DFT results

1. C<sub>19</sub>H<sub>15</sub>FO<sub>2</sub> [P-1]: r²SCAN+rVV10 calculated minimum vertical gap between the valence and conduction bands 2.87 eV
2. AlVO<sub>4</sub> [C2/m]: r²SCAN lowest zone-centre optic mode frequency (negative when imaginary) 138.0 cm^-1, mean κ<sub>lat</sub> (T = 300 K) 14.21 W/m-K, mean phonon thermal conductivity κ<sub>ph</sub> at 300 K, excluding phonon-isotope scattering 14.22 W/m-K
3. YIr<sub>2</sub>PdB [P4/mmm]: r²SCAN bare intraband plasma frequency ħω_p 2.62 eV, lowest bare plasma energy over all polarisations 2.36 eV, lowest volume plasmon energy E<sub>p</sub> 7.45 eV, solar absorptivity of the opaque material 49 %, visible transmittance T<sub>vis</sub> at a film thickness of 10 nm 19 %, hyperbolic spectral bandwidth Δ(ħω) 0.00 eV
4. Pr<sub>2</sub>BiO<sub>2</sub> [I4/mmm]: r²SCAN interband imaginary permittivity ε″ at 3 eV 1.8, interband imaginary permittivity ε″ at 5 eV 9.4
5. AgCoO<sub>2</sub> [P6<sub>3</sub>/mmc]: HSE calculated minimum vertical gap between the valence and conduction bands 3.52 eV, calculated E<sub>gap</sub> with SO coupling 2.74 eV
6. HfIr<sub>5</sub>Al<sub>4</sub> [P4/mmm]: LAK electronic DOS in a window of about ±0.2 eV centered on the Fermi energy 0.172 states/eV per atom
7. Ba<sub>2</sub>CuZnSb<sub>2</sub>F<sub>14</sub> [C2/c]: r²SCAN copper site moment 0.76 μB
8. BaLaAuSeS<sub>2</sub> [Cmcm]: r²SCAN+rVV10 formation energy relative to the convex hull 44 meV atom⁻¹, cohesive energy (E<sub>coh</sub>) 5.03 eV atom⁻¹, volumetric mass density 6.34 g cm⁻³, heat of formation with spin-orbit effects included -1.845 eV atom⁻¹
9. Hf<sub>2</sub>ZrIr<sub>2</sub>CuAl<sub>3</sub> [Amm2]: r²SCAN 5d-projected local density of states at the Fermi level per eV per hafnium atom 0.28, 4d-projected local density of states at the Fermi level per eV per zirconium atom 0.34, 5d-projected local density of states at the Fermi level per eV per iridium atom 0.34, 3d-projected local density of states at the Fermi level per eV per copper atom 0.041, 3p-projected local density of states at the Fermi level per eV per aluminum atom 0.12
10. P63/mmc Sc2O2S(0001) on Pnnm FeAs2(001): r²SCAN+rVV10 with HSE06 band edges valence band offset ΔE<sub>v</sub> (positive if lower in FeAs<sub>2</sub>) -1.39 eV, conduction band offset ΔE<sub>c</sub> (positive if lower in FeAs<sub>2</sub>) 0.529 eV
11. CuMnGaS3 [Cm]: GW (G0W0 from r²SCAN) quasiparticle weight at the valence band maximum 0.70, CBM quasiparticle weight Z 0.77
12. InGa<sub>2</sub>AlP<sub>4</sub> [Pmm2]: r²SCAN lowest zone-centre optic mode frequency (negative when imaginary) 71.69 cm^-1, mean κ<sub>lat</sub> (T = 300 K) 35.16 W/m-K, mean phonon thermal conductivity κ<sub>ph</sub> at 300 K, excluding phonon-isotope scattering 35.89 W/m-K
13. SrUNbO6 [P-31c]: HSE maximum magnitude of the atomic-sphere moment μ(U) 0.88 μB
14. VTaRh6 [P4/mmm]: HSEsol calculated band gap 0.00 eV
15. YCrTeO<sub>6</sub> [P-31c], at 600 K: r²SCAN+U phononic part of the thermal conductivity 6.1 W/m-K, κ<sub>L</sub> (isotopically pure) 6.1 W/m-K, lattice thermal conductivity of a polycrystal with 100 nm grains 4.5 W/m-K, lattice thermal diffusivity (D<sub>lat</sub>) 2.0 mm²/s, volumetric heat capacity at constant volume 3.08 MJ/(m³ K), anharmonic linewidth/frequency (heat-capacity-weighted, %) 1.8
16. Ti<sub>5</sub>Re<sub>8</sub>Cu [P4/mmm]: r²SCAN net magnetization 0.00 Bohr magnetons per atom
17. TiSnSe4 [C2/m]: r²SCAN+rVV10 mean net atomic charge of Ti from Bader analysis 1.75 e, mean net atomic charge of Sn from Bader analysis 1.36 e, mean net atomic charge of Se from Bader analysis -0.78 e
18. Sc<sub>3</sub>C<sub>2</sub> [C2/m]: r²SCAN signed distance to the hull of all other phases (positive above) 37 meV atom⁻¹, cohesive energy (E<sub>coh</sub>) 6.05 eV atom⁻¹, density of states at the Fermi energy 0.17 per eV per atom
19. Sc<sub>6</sub>AsS<sub>5</sub> [C2/m], (010) surface, 16.5 Å film: SevenNet-0 (machine-learned potential) surface energy γ 0.87 J m-2
20. CaHf(SO<sub>4</sub>)<sub>3</sub> [R3c]: r²SCAN hole effective mass in the ab plane 25 m₀, hole effective mass along the c axis 7.2 m₀
21. Zn(NO<sub>3</sub>)<sub>2</sub> [Pa-3]: r²SCAN electron band mass 17.00 m₀
22. Zr6CoAs2 [P-62m]: r²SCAN bulk modulus K 131 GPa
23. Fe<sub>2</sub>Co [P-3m1]: GGA-PBEsol electronic DOS in a window of about ±0.2 eV centered on the Fermi energy 0.459 states/eV per atom, spin polarisation in the vicinity of the Fermi level -9.60 %, maximum site-projected spin moment 2.694 μB
24. LaY<sub>x</sub>Pd<sub>1−x</sub>O<sub>3</sub> (x = 0.75) [Pnma], random alloy: r²SCAN average nearest-neighbor distance d(Y–O) 2.25 angstrom, average nearest-neighbor distance d(Pd–O) 2.15 angstrom